Computed values

Crystal, Symmetry, Method, O K-edge linear dichroism [Mb], Bethe-Salpeter exciton binding energy Eb of the first O 1s absorption peak [eV]
ClOF3, P-1, BSE on r2SCAN, 10.349, 5.5